We ran r2SCAN on Sc₂LuRb₃Po₆ (C2/m) and found that its volume of the conventional unit cell is 903.3 Å³, its number of formula units Z is 2 and its volume per atom is 37.64 Å³.

When RuV₂ (P3̄m1) is calculated with PBEsol, the volume of the conventional unit cell (6 atoms) is 77.74 Å³ and the volume per atom is 12.96 Å³.